Computed values

Formula & Space group & Case & Method & Remark & Result \\
\hline
beta-Si3N4 & No. 176 & sodium at the silicon position & HSE06 & - & transition level above valence band (0/-1) 1.04 eV; transition level below conduction band (0/-1) 4.73 eV; transition level above valence band (-1/-2) 1.74 eV; transition level below conduction band (-1/-2) 4.03 eV; transition level above valence band (-2/-3) 2.41 eV; transition level below conduction band (-2/-3) 3.36 eV \\
F-43m YPtSb(110) on Pa-3 SrN2O6(110) & - & - & r2SCAN+rVV10 with HSE06 band edges & - & valence offset (film less substrate) 5.26 eV; conduction offset (film less substrate) 0.125 eV \\
Rb2CoPt2S4 & No. 12 & - & r2SCAN+rVV10 & - & net moment 0.00 μB per atom \\
BaGd2Se4 & No. 62 & - & r2SCAN+rVV10 & - & rms displacement at 298 K (Se, a) 0.099 Å; rms displacement at 298 K (Se, b) 0.091 Å; rms displacement at 298 K (Se, c) 0.098 Å \\
delafossite AgInO2 & No. 166 & promethium at the silver position, Δμ from equilibrium with the host's decomposition products & r2SCAN with HSE06 band edges & further charges may be stable & formation energy with Fermi level at valence band top (charge +2) 1.34 eV; formation energy with Fermi level at valence band top (charge +1) 2.71 eV; formation energy with Fermi level at valence band top (charge 0) 4.27 eV \\
CsC4O3N2H4I & P-1 & - & r2SCAN & - & strongest infrared line 3189 cm-1; strongest infrared line's intensity 3163 km/mol; total infrared intensity 9529 km/mol; highest polar longitudinal frequency 3235 cm-1 \\
V2MoAu & No. 123 & mercury at the gold position, 1 in every 8 substituted & HSE06 & - & density of states within about 0.4 eV of the Fermi level 0.785 states/eV per atom \\
Y3Mg2Ir2PdZn & No. 38 & - & r2SCAN & - & mean Bader charge (Y) 1.65 e; mean Bader charge (Mg) 1.43 e; mean Bader charge (Ir) -2.63 e; mean Bader charge (Pd) -2.38 e; mean Bader charge (Zn) -0.17 e \\
largely disordered RuSc on top of a-ZrO2, with 2 O/nm² at the interface & - & - & r2SCAN with HSE06 band edges & a learned potential made the glass; doubtful & hole barrier 4.252 eV \\
C6H9NO5S & No. 4 & - & r2SCAN+rVV10 & - & mean Bader charge (C) 0.13 e; mean Bader charge (H) 0.36 e; mean Bader charge (O) -1.36 e; mean Bader charge (N) -1.19 e; mean Bader charge (S) 4.03 e \\
In3AlNSb3 & No. 38 & - & MS-PBEl & - & energy of formation 0.12 eV per atom \\
TaNb3Ni2 & No. 42 & - & r2SCAN & - & shear modulus 72.6 GPa; Young's modulus 195 GPa; Poisson ratio 0.35; density 10.3 g/cm³; hydrostatic bulk modulus 210 GPa; universal anisotropy index 0.25 \\
SrZnO2 & No. 166 & - & SevenNet-0 (machine-learned potential) & without LO-TO splitting & top optical phonon 700 cm⁻¹ \\
Cr2MoZn12 & No. 87 & - & PET-OMat-S (machine-learned potential) & - & energy of formation 0.12 eV per atom \\
Pt2Cu3Zn & No. 65 & - & r2SCAN & - & plasma frequency 6.08 eV; rms Fermi velocity 7.91 ×10⁵ m/s; resistivity times mean free path 11.2 ×10⁻¹⁶ Ω m²; lowest plasma frequency 5.81 eV; highest plasma frequency 6.43 eV; resistivity times mean free path along best axis 9.83 ×10⁻¹⁶ Ω m² \\
CuMnBr6 & No. 12 & - & r2SCAN+U+rVV10 & - & energy above hull 133 meV/atom; density 4.55 g/cm³ \\
C4H16N10O6Se & No. 2 & - & r2SCAN+rVV10 shifted to the HSE06 gap & - & refractive index at 589 nm (at 4° from b) 1.52; refractive index at 589 nm (at 33° from a) 1.72; refractive index at 589 nm (at 45° from c) 1.76 \\
Rb2LiVSe4 & No. 70 & - & r2SCAN+rVV10 shifted to the HSE06 gap & - & refractive index at 589 nm (along a) 2.91; refractive index at 589 nm (along b) 2.55; refractive index at 589 nm (along c) 2.49 \\
Cu2HgSiTe3Se & Cm & Cr on Cu's site & r2SCAN+rVV10 with HSE06 band edges & further charges may be stable & zero phonon line (hole capture at charge 0) 0.48 eV; relaxation energy (hole capture at charge 0) 0.07 eV; emission peak if radiative (hole capture at charge 0) 0.41 eV; emission width at 300 K (hole capture at charge 0) 0.14 eV \\
Y2MgIn & Fm-3m & - & r2SCAN & metallic, and in good metals electrons carry most of the heat & bulk over shear modulus 1.73; longitudinal sound speed 4.45 km/s; transverse sound speed 2.54 km/s; mean sound speed 2.83 km/s; Debye temperature 282 K; minimum lattice thermal conductivity 0.60 W/(m K) \\
Nd(OH)2Cl & No. 11 & - & r2SCAN & - & bulk modulus 60 GPa \\
CsKCoH3 & No. 63 & - & r2SCAN & - & volume 20.5 Å³ per atom \\
Cs2KAg3C6 & No. 12 & - & PBEsol+SOC & doubtful: it includes the strain energy of another functional's geometry & energy of formation 0.44 eV per atom \\
Li3BaTa4O12 & No. 204 & neutral vacancy on the oxygen sublattice, 40-atom supercell, referenced to the pure elements & WC & doubtful: it includes the strain energy of another functional's geometry & defect formation energy 6.81 eV \\